First-principles data

V$_{5}$NbN$_{3}$ (Cm) was studied in r2SCAN meta-GGA, where its average bond length from Nb to its 3 closest atoms equals 2.104 Å and its average bond length from V to its 3 closest atoms equals 2.000 Å.